First-principles data

Compound; Space group; Method; Remark; Result
CsTmMo2O8; P-3m1; DFT (r2SCAN); 4f levels left out; "hull distance 14 meV/atom; mass per unit volume 4.11 g/cm3"
AuSe2; P2_1/m, no. 11; DFT (r2SCAN); -; "Au 5d projected DOS at the Fermi level (states/eV per Au atom) 0.025; Se 4p projected DOS at the Fermi level (states/eV per Se atom) 0.044"